Ni2N in P4_2/mnm, tetragonal
functional: r2SCAN
unit cell volume: 57.59 Å³
number of atoms in the cell: 6
volume per atom: 9.598 Å³

TiZrO4 in R-3m
functional: PBEsol
unit cell volume (hexagonal axes): 359.9 Å³
number of formula units Z: 6

AgSnMnTe3 in P2_1/m, monoclinic
functional: PBEsol
unit cell volume (12 atoms): 298.3 Å³

HgZn7Te8 in Pm, monoclinic
functional: r2SCAN
cell volume V: 469.8 Å³
number of formula units Z: 1

C15 YIr2
functional: PBE
volume of the conventional unit cell: 435.4 Å³
number of formula units Z: 8

Ti2PdZn in P4/mmm, tetragonal
functional: rVV10
unit-cell volume: 63.71 Å³
number of atoms in the cell: 4
volume per atom: 15.93 Å³

ScFeC2 in Amm2
functional: MACE-MPA-0 (machine-learned potential)
unit cell volume (8 atoms): 84.67 Å³

BaCa5HfO8 in Immm
functional: HSE06
cell volume V (Z = 2): 466.4 Å³

LaCd3 in Fm-3m, cubic
functional: r2SCAN
volume of the conventional unit cell: 401.0 Å³
number of formula units Z: 4

Tl2CoPtF6 in P4/mmm, tetragonal
functional: r2SCAN+U
unit cell volume (10 atoms): 154.8 Å³

β-AgI
functional: r2SCAN
volume of the unit cell (4 atoms): 142.3 Å³

SnGe4S2Se3 in R3m
functional: MACE-MPA-0 (machine-learned potential)
unit-cell volume (hexagonal axes): 704.2 Å³
number of formula units Z: 3